- HfPb4Ba2O8 in I4/mmm, no. 139: WC (remark: doubtful: it includes the strain energy of another functional's geometry) energy of mixing from Ba6HfO8 and Pb6HfO8 in the Fm-3m structure -13.24 meV/atom